Computed values

We ran r2SCAN+U on CsFeO4 (space group Pnma, no. 62) and found that its Cs 5p PDOS per atom integrated over occupied states is 5.9, its VBM-referenced center of mass of the occupied Cs 5p partial DOS is -5.94 eV, its Fe 3d PDOS per atom integrated over occupied states is 5.7, its VBM-referenced center of mass of the occupied Fe 3d partial DOS is -5.31 eV, its O 2p PDOS per atom integrated over occupied states is 4.6 and its VBM-referenced center of mass of the occupied O 2p partial DOS is -2.67 eV.
We ran PET-OMat-S (machine-learned potential) on EuPt (space group P63/mmc) and found that its G_VRH is 30.16 GPa, its aggregate Young's modulus Y (VRH) is 78.81 GPa, its elastic modulus C11 is 96.65 GPa, its elastic modulus C12 is 49.49 GPa, its elastic modulus C13 is 44.22 GPa and its elastic modulus C33 is 149.9 GPa.
We ran r²SCAN on InGa5As6 (space group P3m1, no. 156) and found that its theoretical density is 5.335 g/cm3, its average nearest-neighbor distance is 2.471 Å, its lattice parameter a is 4.044 Å, its c lattice constant is 20.07 Å and its mean distance d_avg of the 4 nearest atoms from the As site is 2.488 Å.
We ran r2SCAN+rVV10 on fcc Cu(100) on a rhombohedral CaMgC2O6(10-14) substrate (remark: this method failed a lab check: work of separation) and found that its work of separation W_sep is 0.588 J m-2.
We ran G0W0 from r2SCAN on Ge4S5 (space group P-3m1, no. 164) (start: r²SCAN) and found that its G0W0 quasiparticle lifetime of electrons 2 eV above the Fermi level is 14.0 fs, its electron λ_inel (2 eV, G₀W₀) is 5.9 nm, its quasihole lifetime at 2 eV from one-shot GW is 5.1 fs, its hole λ_inel (2 eV, G₀W₀) is 2.9 nm and its electron λ_inel (5 eV, G₀W₀) is 0.9 nm.
We ran PBEsol+DMFT on hexagonal FeGe (space group P6/mmm, no. 191) and found that its maximum dynamically screened moment of a d shell in the paramagnetic state is 1.029 μB, its largest instantaneous d-electron local moment is 1.920 μB and its m*/m_band is 2.574.
When Y8Sn3Te4Se (space group R-3m) is calculated with r2SCAN+rVV10 (remark: metallic, and in good metals electrons carry most of the heat), the B/G ratio is 1.61, the longitudinal sound velocity is 4.39 km s⁻¹, the transverse speed of sound is 2.56 km s⁻¹, the average sound velocity is 2.84 km s⁻¹, the Debye temperature is 275 K and the minimum lattice thermal conductivity is 0.56 W/(m·K).
We ran r2SCAN+rVV10 on C12H18N4 (space group P21/c) and found that its energy above hull (E_hull) is 236 meV/atom, its atomization energy per atom is 4.51 eV per atom and its theoretical density is 1.27 g/cm3.
We ran r2SCAN and r2SCAN+rVV10 on MgHgCd2Se4 (space group I-42m, no. 121) (remark: signs depend on the cell's orientation) and found that its ionic contribution to the Pockels coefficient r63 is -3.57 pm/V and its ionic contribution to the Pockels coefficient r41 is -1.67 pm/V.
When MoCrIr6 (space group P-6m2, no. 187) is calculated with r²SCAN, the interband contribution to ε_2 at 3 eV is 35 and the interband contribution to ε_2 at 5 eV is 11.
We ran HSE06 on the (11-20) surface of AlSiCN (space group P3m1, no. 156) (7.7 Å thick film) and found that its average nearest-neighbor distance is 1.790 Å, its slab thickness d between the centres of the outermost atoms is 6.227 Å and its smallest interatomic separation is 1.670 Å.
We ran r²SCAN on Hf3Rh2Cu (space group P4/mmm, no. 123) and found that its D(E_F) is 0.68 per eV per atom.